Computed values

Crystal, Space group, Method, Result
CuGaO6SZn, Cc, HSE06 hybrid DFT, unit cell volume (40 atoms) 803.2 Å³
Si3Sn, P-4m2, TPSS, unit cell volume 94.75 Å³; number of formula units Z 1; volume per atom 23.69 Å³